We ran r2SCAN shifted to the HSE06 gap on AuAsF6 [Ia-3] and found that its RI (long-wavelength limit) is 1.61, its high-frequency dielectric constant is 2.60, its index of refraction at 589 nm is 1.64, its optical absorption edge at 1 μm⁻¹ (direct transitions only) is 3.02 eV, its calculated absorption onset relative to the band gap is 0.47 eV and its optical absorption edge at 10 μm⁻¹ (direct transitions only) is 5.87 eV.
We ran r2SCAN shifted to the HSE06 gap on α-BaB₂O₄ and found that its RI (long-wavelength limit) is 1.61, its high-frequency dielectric constant is 2.61, its index of refraction at 589 nm is 1.63, its Δn (long-wavelength limit) is 0.076, its double refraction for 589 nm light is 0.078 and its constringence is 67. Experimentally, it has a refractive index of 1.5534 (α, single crystal, at 532 nm, along c) and a size of the birefringence of 0.15 (α, single crystal, at 266 nm).
When CdZnSe2 [Pmn21] is calculated with r2SCAN+rVV10 shifted to the HSE06 gap, the RI (long-wavelength limit) is 2.47, the high-frequency dielectric constant is 6.12, the index of refraction at 589 nm is 2.75, the Δn (long-wavelength limit) is 0.028, the double refraction for 589 nm light is 0.076 and the optical absorption edge at 1 μm⁻¹ (direct transitions only) is 1.99 eV.
We ran r2SCAN shifted to the HSE06 gap on K5AmO5 [C2/m] and found that its RI (long-wavelength limit) is 1.78, its high-frequency dielectric constant is 3.17, its index of refraction at 589 nm is 1.83, its Δn (long-wavelength limit) is 0.056, its double refraction for 589 nm light is 0.045 and its optical absorption edge at 1 μm⁻¹ (direct transitions only) is 3.47 eV.
We ran r2SCAN shifted to the HSE06 gap on YbO₂ [C2/m] and found that its RI (long-wavelength limit) is 1.93, its high-frequency dielectric constant is 3.71, its index of refraction at 589 nm is 1.96, its Δn (long-wavelength limit) is 0.129, its double refraction for 589 nm light is 0.136 and its constringence is 39.
We ran r2SCAN shifted to the HSE06 gap on NaLa(SO₄)₂ [P1̄] and found that its RI (long-wavelength limit) is 1.64, its high-frequency dielectric constant is 2.68, its index of refraction at 589 nm is 1.65, its Δn (long-wavelength limit) is 0.039, its double refraction for 589 nm light is 0.041 and its constringence is 84.
When Cs₅N₂I₄ [P2/m] is calculated with r2SCAN+rVV10 shifted to the HSE06 gap, the RI (long-wavelength limit) is 1.75, the high-frequency dielectric constant is 3.08, the index of refraction at 589 nm is 1.81 and the Δn (long-wavelength limit) is 0.071.
When Rb2ReBr5Cl [I4mm] is calculated with r2SCAN+rVV10 shifted to the HSE06 gap, the RI (long-wavelength limit) is 1.96, the high-frequency dielectric constant is 3.83, the index of refraction at 589 nm is 2.04, the Δn (long-wavelength limit) is 0.045, the double refraction for 589 nm light is 0.065 and the constringence is 12.
We ran r2SCAN+rVV10 shifted to the HSE06 gap on SrAgPaS₄ [Imma] and found that its RI (long-wavelength limit) is 2.58, its high-frequency dielectric constant is 6.65, its index of refraction at 589 nm is 3.14, its Δn (long-wavelength limit) is 0.197, its double refraction for 589 nm light is 0.566 and its optical absorption edge at 1 μm⁻¹ (direct transitions only) is 2.01 eV.
We ran r2SCAN+rVV10 shifted to the HSE06 gap on YAuTe2 [R3m] and found that its RI (long-wavelength limit) is 3.24, its high-frequency dielectric constant is 10.5, its index of refraction at 589 nm is 3.98, its Δn (long-wavelength limit) is 0.209, its double refraction for 589 nm light is 0.544 and its optical absorption edge at 1 μm⁻¹ (direct transitions only) is 1.19 eV.
When NaLi₂InBr₆ [R3] is calculated with r2SCAN+rVV10 shifted to the HSE06 gap, the RI (long-wavelength limit) is 1.88, the high-frequency dielectric constant is 3.55, the index of refraction at 589 nm is 1.94, the Δn (long-wavelength limit) is 0.004, the double refraction for 589 nm light is 0.004 and the constringence is 23.
When Cu2NiV3(PO4)6 [P1] is calculated with r2SCAN+U shifted to the HSE06 gap, the RI (long-wavelength limit) is 1.92, the high-frequency dielectric constant is 3.70, the index of refraction at 589 nm is 2.04, the Δn (long-wavelength limit) is 0.159, the double refraction for 589 nm light is 0.239 and the optical absorption edge at 1 μm⁻¹ (direct transitions only) is 2.34 eV.